According to r²SCAN+U, Li₄Co₃Fe(PO₄)₄ in Pm has a ΔEf of -2.3 eV atom⁻¹. At the r²SCAN level, Nb8Co2Al9 in P-6m2 shows a ΔEf of -0.4 eV atom⁻¹.